Computed values

* Li₄SrAl [#191]: isotropic Eliashberg theory in r2SCAN Tc (isotropic Migdal–Eliashberg) 0.5 K
* B2 NiGa [#221], spin-orbit: if heavy: isotropic Eliashberg theory in r2SCAN Tc (isotropic Migdal–Eliashberg) 0.8 K
* Mg₂AgB₃ [#164], spin-orbit: if heavy: isotropic Eliashberg theory in r2SCAN Tc (isotropic Migdal–Eliashberg) 3.2 K
* Ti₄Nb₅Re [#83]: isotropic Eliashberg theory in r2SCAN Tc (isotropic Migdal–Eliashberg) 11.2 K